Calculated properties

According to r²SCAN, Au4RuSc5 [P4/mmm, tetragonal] has a density of states N(E) averaged over approximately E_F ± 0.2 eV of 0.571 states/eV per atom.
At the DFT-LDA level, Sr2Au3Ge [R-3m] (-0.75% biaxial strain in the (0001) plane) shows a density of states N(E) averaged over approximately E_F ± 0.2 eV of 0.420 states/eV per atom.
According to r2SCAN+rVV10, SnTe2 [P6_3mc, hexagonal] has a density of states N(E) averaged over approximately E_F ± 0.2 eV of 0.350 states/eV per atom.
According to GGA-PBEsol, ScNb3Zr2 [P-62m] has a density of states N(E) averaged over approximately E_F ± 0.2 eV of 1.226 states/eV per atom.